- KBaMnO<sub>4</sub> (space group Pnma): r2SCAN+U rms displacement of Mn along the a axis at 298 K 0.089 Å, r.m.s. amplitude of vibration of manganese parallel to the b axis at 298 K 0.088 Å, root mean square atomic displacement (Mn, ∥ c, 298 K) 0.085 Å, rms displacement of O along the a axis at 298 K 0.124 Å, r.m.s. amplitude of vibration of oxygen parallel to the b axis at 298 K 0.142 Å, root mean square atomic displacement (O, ∥ c, 298 K) 0.131 Å
- ScCrO3 (space group Pnma): r2SCAN+U rms displacement of Sc along the a axis at 298 K 0.059 Å, r.m.s. amplitude of vibration of scandium parallel to the b axis at 298 K 0.078 Å, root mean square atomic displacement (Sc, ∥ c, 298 K) 0.067 Å, rms displacement of Cr along the a axis at 298 K 0.051 Å, r.m.s. amplitude of vibration of chromium parallel to the b axis at 298 K 0.055 Å, root mean square atomic displacement (Cr, ∥ c, 298 K) 0.054 Å
- Ba<sub>5</sub>Re<sub>3</sub>O<sub>15</sub>Cl (space group P6<sub>3</sub>cm): r²SCAN root mean square atomic displacement (Cl, ∥ c, 298 K) 0.167 Å, root-mean-square displacement of chlorine perpendicular to the c axis at 298 K 0.141 Å
- GaAlN2 (space group P3m1): r²SCAN root mean square atomic displacement (Ga, ∥ c, 298 K) 0.057 Å, root-mean-square displacement of gallium perpendicular to the c axis at 298 K 0.056 Å, root mean square atomic displacement (Al, ∥ c, 298 K) 0.058 Å, root-mean-square displacement of aluminum perpendicular to the c axis at 298 K 0.056 Å, root mean square atomic displacement (N, ∥ c, 298 K) 0.060 Å, root-mean-square displacement of nitrogen perpendicular to the c axis at 298 K 0.060 Å
- MgCrSe<sub>2</sub> (space group P4/mmm): r²SCAN root mean square atomic displacement (Mg, ∥ c, 298 K) 0.105 Å, root-mean-square displacement of magnesium perpendicular to the c axis at 298 K 0.102 Å, root mean square atomic displacement (Cr, ∥ c, 298 K) 0.093 Å, root-mean-square displacement of chromium perpendicular to the c axis at 298 K 0.100 Å, root mean square atomic displacement (Se, ∥ c, 298 K) 0.091 Å, root-mean-square displacement of selenium perpendicular to the c axis at 298 K 0.094 Å
- Ta<sub>5</sub>Sb<sub>4</sub> (space group I4/m): r²SCAN root mean square atomic displacement (Ta, ∥ c, 298 K) 0.065 Å, root-mean-square displacement of tantalum perpendicular to the c axis at 298 K 0.063 Å, root mean square atomic displacement (Sb, ∥ c, 298 K) 0.067 Å, root-mean-square displacement of antimony perpendicular to the c axis at 298 K 0.069 Å
- La2Be2O5 (space group C2/c): r²SCAN rms displacement of O along the a axis at 298 K 0.088 Å, r.m.s. amplitude of vibration of oxygen parallel to the b axis at 298 K 0.087 Å, root mean square atomic displacement (O, ∥ c, 298 K) 0.090 Å
- Na<sub>3</sub>BaSr<sub>2</sub>Sb<sub>3</sub> (space group Amm2): r2SCAN+rVV10 rms displacement of Sr along the a axis at 298 K 0.114 Å, r.m.s. amplitude of vibration of strontium parallel to the b axis at 298 K 0.117 Å, root mean square atomic displacement (Sr, ∥ c, 298 K) 0.111 Å, rms displacement of Sb along the a axis at 298 K 0.099 Å, r.m.s. amplitude of vibration of antimony parallel to the b axis at 298 K 0.106 Å, root mean square atomic displacement (Sb, ∥ c, 298 K) 0.110 Å
- Ba<sub>2</sub>Co(AsO<sub>4</sub>)<sub>2</sub> (space group P-1): r2SCAN+U rms displacement of Ba along the a axis at 298 K 0.108 Å, r.m.s. amplitude of vibration of barium parallel to the b axis at 298 K 0.100 Å, root mean square atomic displacement (Ba, ∥ c, 298 K) 0.090 Å, rms displacement of Co along the a axis at 298 K 0.087 Å, r.m.s. amplitude of vibration of cobalt parallel to the b axis at 298 K 0.099 Å, root mean square atomic displacement (Co, ∥ c, 298 K) 0.092 Å
- ordered Mg<sub>0.5</sub>Zn<sub>0.5</sub>SiO<sub>3</sub> (space group C2/c): r²SCAN rms displacement of Si along the a axis at 298 K 0.063 Å, r.m.s. amplitude of vibration of silicon parallel to the b axis at 298 K 0.069 Å, root mean square atomic displacement (Si, ∥ c, 298 K) 0.061 Å, rms displacement of O along the a axis at 298 K 0.079 Å, r.m.s. amplitude of vibration of oxygen parallel to the b axis at 298 K 0.092 Å, root mean square atomic displacement (O, ∥ c, 298 K) 0.079 Å
- Ba<sub>3</sub>AlF<sub>9</sub> (space group Pnma): r²SCAN rms displacement of F along the a axis at 298 K 0.120 Å, r.m.s. amplitude of vibration of fluorine parallel to the b axis at 298 K 0.151 Å, root mean square atomic displacement (F, ∥ c, 298 K) 0.138 Å
- BaYCuCoO<sub>5</sub> (space group P4mm): r2SCAN+U root mean square atomic displacement (Ba, ∥ c, 298 K) 0.097 Å, root-mean-square displacement of barium perpendicular to the c axis at 298 K 0.077 Å, root mean square atomic displacement (Y, ∥ c, 298 K) 0.077 Å, root-mean-square displacement of yttrium perpendicular to the c axis at 298 K 0.066 Å, root mean square atomic displacement (Cu, ∥ c, 298 K) 0.089 Å, root-mean-square displacement of copper perpendicular to the c axis at 298 K 0.058 Å
- RhSi<sub>2</sub>O(PO<sub>4</sub>)<sub>3</sub> (space group P321): r²SCAN root mean square atomic displacement (Rh, ∥ c, 298 K) 0.073 Å, root-mean-square displacement of rhodium perpendicular to the c axis at 298 K 0.071 Å, root mean square atomic displacement (Si, ∥ c, 298 K) 0.073 Å, root-mean-square displacement of silicon perpendicular to the c axis at 298 K 0.075 Å, root mean square atomic displacement (P, ∥ c, 298 K) 0.081 Å, root-mean-square displacement of phosphorus perpendicular to the c axis at 298 K 0.074 Å
- BiMgCo<sub>3</sub>O<sub>8</sub> (space group R-3m): r2SCAN+U root mean square atomic displacement (Bi, ∥ c, 298 K) 0.048 Å, root-mean-square displacement of bismuth perpendicular to the c axis at 298 K 0.066 Å, root mean square atomic displacement (Mg, ∥ c, 298 K) 0.096 Å, root-mean-square displacement of magnesium perpendicular to the c axis at 298 K 0.062 Å, root mean square atomic displacement (Co, ∥ c, 298 K) 0.058 Å, root-mean-square displacement of cobalt perpendicular to the c axis at 298 K 0.051 Å
- Ba<sub>3</sub>Fe<sub>2</sub>TeO<sub>9</sub> (space group P6<sub>3</sub>mc): r2SCAN+U root mean square atomic displacement (O, ∥ c, 298 K) 0.092 Å, root-mean-square displacement of oxygen perpendicular to the c axis at 298 K 0.090 Å
- Sr<sub>5</sub>CaS<sub>6</sub> (space group C2/m): r2SCAN+rVV10 rms displacement of Sr along the a axis at 298 K 0.090 Å, r.m.s. amplitude of vibration of strontium parallel to the b axis at 298 K 0.090 Å, root mean square atomic displacement (Sr, ∥ c, 298 K) 0.090 Å, rms displacement of Ca along the a axis at 298 K 0.096 Å, r.m.s. amplitude of vibration of calcium parallel to the b axis at 298 K 0.096 Å, root mean square atomic displacement (Ca, ∥ c, 298 K) 0.096 Å
- MgFeScO<sub>4</sub> (space group Imma): r2SCAN+U rms displacement of Sc along the a axis at 298 K 0.069 Å, r.m.s. amplitude of vibration of scandium parallel to the b axis at 298 K 0.057 Å, root mean square atomic displacement (Sc, ∥ c, 298 K) 0.065 Å, rms displacement of O along the a axis at 298 K 0.070 Å, r.m.s. amplitude of vibration of oxygen parallel to the b axis at 298 K 0.070 Å, root mean square atomic displacement (O, ∥ c, 298 K) 0.071 Å
- CaLaFeTiO<sub>6</sub> (space group Pc): r2SCAN+U rms displacement of Fe along the a axis at 298 K 0.062 Å, r.m.s. amplitude of vibration of iron parallel to the b axis at 298 K 0.062 Å, root mean square atomic displacement (Fe, ∥ c, 298 K) 0.063 Å, rms displacement of Ti along the a axis at 298 K 0.061 Å, r.m.s. amplitude of vibration of titanium parallel to the b axis at 298 K 0.062 Å, root mean square atomic displacement (Ti, ∥ c, 298 K) 0.061 Å
- platinum sesquisulfide (space group R-3m): r2SCAN+rVV10 root mean square atomic displacement (Pt, ∥ c, 298 K) 0.073 Å, root-mean-square displacement of platinum perpendicular to the c axis at 298 K 0.058 Å, root mean square atomic displacement (S, ∥ c, 298 K) 0.082 Å, root-mean-square displacement of sulfur perpendicular to the c axis at 298 K 0.069 Å
- double perovskite NaLa<sub>2</sub>IrO<sub>6</sub>: r²SCAN rms displacement of Ir along the a axis at 298 K 0.062 Å, r.m.s. amplitude of vibration of iridium parallel to the b axis at 298 K 0.062 Å, root mean square atomic displacement (Ir, ∥ c, 298 K) 0.062 Å, rms displacement of O along the a axis at 298 K 0.093 Å, r.m.s. amplitude of vibration of oxygen parallel to the b axis at 298 K 0.089 Å, root mean square atomic displacement (O, ∥ c, 298 K) 0.093 Å
- Na<sub>2</sub>CuSbS<sub>3</sub> (space group P2<sub>1</sub>/c): r²SCAN rms displacement of Sb along the a axis at 298 K 0.106 Å, r.m.s. amplitude of vibration of antimony parallel to the b axis at 298 K 0.106 Å, root mean square atomic displacement (Sb, ∥ c, 298 K) 0.119 Å, rms displacement of S along the a axis at 298 K 0.131 Å, r.m.s. amplitude of vibration of sulfur parallel to the b axis at 298 K 0.129 Å, root mean square atomic displacement (S, ∥ c, 298 K) 0.122 Å
- NASICON-type sodium zirconium arsenate: r²SCAN root mean square atomic displacement (Na, ∥ c, 298 K) 0.100 Å, root-mean-square displacement of sodium perpendicular to the c axis at 298 K 0.180 Å, root mean square atomic displacement (Zr, ∥ c, 298 K) 0.070 Å, root-mean-square displacement of zirconium perpendicular to the c axis at 298 K 0.074 Å, root mean square atomic displacement (As, ∥ c, 298 K) 0.088 Å, root-mean-square displacement of arsenic perpendicular to the c axis at 298 K 0.073 Å
- Ca<sub>2</sub>PtGe<sub>3</sub> (space group P6/mmm): r²SCAN root mean square atomic displacement (Ca, ∥ c, 298 K) 0.096 Å, root-mean-square displacement of calcium perpendicular to the c axis at 298 K 0.105 Å, root mean square atomic displacement (Pt, ∥ c, 298 K) 0.102 Å, root-mean-square displacement of platinum perpendicular to the c axis at 298 K 0.077 Å, root mean square atomic displacement (Ge, ∥ c, 298 K) 0.125 Å, root-mean-square displacement of germanium perpendicular to the c axis at 298 K 0.075 Å
- BaTi2O5 (space group Pnma): r²SCAN rms displacement of O along the a axis at 298 K 0.095 Å, r.m.s. amplitude of vibration of oxygen parallel to the b axis at 298 K 0.085 Å, root mean square atomic displacement (O, ∥ c, 298 K) 0.086 Å
- Ca<sub>3</sub>ZnCoO<sub>6</sub> (space group C2/c): r2SCAN+U rms displacement of Ca along the a axis at 298 K 0.075 Å, r.m.s. amplitude of vibration of calcium parallel to the b axis at 298 K 0.074 Å, root mean square atomic displacement (Ca, ∥ c, 298 K) 0.075 Å, rms displacement of Zn along the a axis at 298 K 0.071 Å, r.m.s. amplitude of vibration of zinc parallel to the b axis at 298 K 0.089 Å, root mean square atomic displacement (Zn, ∥ c, 298 K) 0.083 Å
- cupric selenite (space group P2<sub>1</sub>/c): r2SCAN+rVV10 rms displacement of O along the a axis at 298 K 0.110 Å, r.m.s. amplitude of vibration of oxygen parallel to the b axis at 298 K 0.103 Å, root mean square atomic displacement (O, ∥ c, 298 K) 0.096 Å
- cobalt fluoroborate (space group C2/c): r2SCAN+U+rVV10 rms displacement of F along the a axis at 298 K 0.149 Å, r.m.s. amplitude of vibration of fluorine parallel to the b axis at 298 K 0.157 Å, root mean square atomic displacement (F, ∥ c, 298 K) 0.146 Å
- lead monosulfide (space group P6<sub>3</sub>mc): r2SCAN+rVV10 root mean square atomic displacement (Pb, ∥ c, 298 K) 0.124 Å, root-mean-square displacement of lead perpendicular to the c axis at 298 K 0.128 Å, root mean square atomic displacement (S, ∥ c, 298 K) 0.133 Å, root-mean-square displacement of sulfur perpendicular to the c axis at 298 K 0.123 Å
- Ba<sub>2</sub>YCu<sub>5</sub>S<sub>6</sub> (space group C2/m): r²SCAN rms displacement of Cu along the a axis at 298 K 0.135 Å, r.m.s. amplitude of vibration of copper parallel to the b axis at 298 K 0.120 Å, root mean square atomic displacement (Cu, ∥ c, 298 K) 0.117 Å, rms displacement of S along the a axis at 298 K 0.096 Å, r.m.s. amplitude of vibration of sulfur parallel to the b axis at 298 K 0.089 Å, root mean square atomic displacement (S, ∥ c, 298 K) 0.094 Å
- D019 Fe<sub>3</sub>Sn (space group P6<sub>3</sub>/mmc): r²SCAN root mean square atomic displacement (Fe, ∥ c, 298 K) 0.080 Å, root-mean-square displacement of iron perpendicular to the c axis at 298 K 0.095 Å, root mean square atomic displacement (Sn, ∥ c, 298 K) 0.084 Å, root-mean-square displacement of tin perpendicular to the c axis at 298 K 0.072 Å
- BaGaAlTe4 (space group P4/nbm): r2SCAN+rVV10 root mean square atomic displacement (Ba, ∥ c, 298 K) 0.152 Å, root-mean-square displacement of barium perpendicular to the c axis at 298 K 0.121 Å, root mean square atomic displacement (Ga, ∥ c, 298 K) 0.103 Å, root-mean-square displacement of gallium perpendicular to the c axis at 298 K 0.128 Å, root mean square atomic displacement (Al, ∥ c, 298 K) 0.098 Å, root-mean-square displacement of aluminum perpendicular to the c axis at 298 K 0.126 Å
- Sr<sub>3</sub>Al<sub>3</sub>NbSi<sub>2</sub>O<sub>14</sub> (space group P321): r²SCAN root mean square atomic displacement (Sr, ∥ c, 298 K) 0.081 Å, root-mean-square displacement of strontium perpendicular to the c axis at 298 K 0.084 Å, root mean square atomic displacement (Al, ∥ c, 298 K) 0.068 Å, root-mean-square displacement of aluminum perpendicular to the c axis at 298 K 0.072 Å, root mean square atomic displacement (Nb, ∥ c, 298 K) 0.061 Å, root-mean-square displacement of niobium perpendicular to the c axis at 298 K 0.069 Å